Calculated properties

Task: estimate the DFT-HSE06 result for a P dopant on a N site (site 1 of 5) in trigonal TaW₃MoN₅ (space group P3m1) (substitution level 1/20).
Answer: density of states within about 0.4 eV of the Fermi energy 0.328 states/eV per atom

Q: What does r2SCAN+rVV10 give for hexagonal BaIn₂As₂ (space group P6₃/mmc)?
A: The color coordinate L* is 71, the CIE a* is -1, the b* is -5 and the chroma C* is 5.

Task: estimate the DFT-r2SCAN result for monoclinic AgCu₂PdF₈ (space group C2/m).
Answer: density 5.32 g/cm^3

Q: What does DFT-r2SCAN give for monoclinic ThZr₂F₁₂ (space group C2/m)?
A: The NN Zr–F separation is 2.02 Å and the NN Th–F separation is 2.34 Å.

Q: What does r2SCAN+rVV10 give for hexagonal LaCl₃ (calculated at 300 K)?
A: The third-order force as a percentage of the second-order force for classical thermal displacements is 17, the four-phonon percentage of the total scattering rate of heat-carrying phonons is 5 and the 100 × κ_C/(κ_P + κ_C) is 7.

Task: estimate the HSE12s result for monoclinic CePd₂Al₇In (space group Cm).
Answer: calculated band gap E_g 0.00 eV

Task: estimate the AMSET without the carriers' screening of phonons (r2SCAN's bands fitted to HSE06's, with spin-orbit coupling) result for cubic NaCu₃TiSe₄ (space group P4̄3m) (temperature: 300, bands: hse06, carriers: electrons, doping: 19).
Answer: S (AMSET, n_e = 10¹⁹ cm⁻³, T = 300 K) -492 μV/K, maximum n-type power factor at room temperature (AMSET) 16.0 μW/(cm K²), (S²σ)_max along the best-performing axis (n-type, T = 300 K, AMSET) 16.0 μW/(cm K²), AMSET peak σS² along the most favourable axis divided by σS² along the least favourable axis at equal n-type doping and 300 K 1.0 and zT_max (n-type, 300 K, assumed κ_lat) 0.37

Task: estimate the DFT-r2SCAN result for Pb8Zr5Ti3O24 (space group Pm).
Answer: electronic part of the relative permittivity at the r²SCAN level 5.76